Simulation summary

HSE06 + spin-orbit coupling predicts that conduction-band electrons in TlBe2F5 (space group C2/c) has a S at carrier concentration 1e+18 cm⁻³ and T = 600 K of -561 μV K⁻¹, a S at carrier concentration 1e+19 cm⁻³ and T = 600 K of -364 μV K⁻¹ and a S at carrier concentration 1e+20 cm⁻³ and T = 600 K of -177 μV K⁻¹.

r²SCAN predicts that YPd3Al2 (space group P63/mmc) has a mean Bader charge on yttrium atoms of 1.81 e, a mean Bader charge on palladium atoms of -1.69 e and a mean Bader charge on aluminum atoms of 1.63 e.

r²SCAN predicts that Be2(BO3)Br (space group R-3c) has a mean Bader atomic volume of beryllium of 1.5 Å³, a mean Bader atomic volume of boron of 1.6 Å³, a mean Bader atomic volume of oxygen of 15.5 Å³ and a mean Bader atomic volume of bromine of 42.8 Å³.

LDA predicts that neutral Ti on the Sn site (Ti_Sn) in ScTiSnN (space group P63mc) (32-atom supercell, referenced to the pure elements) (remark: doubtful: it includes the strain energy of another functional's geometry) has a formation enthalpy of 1.6 eV.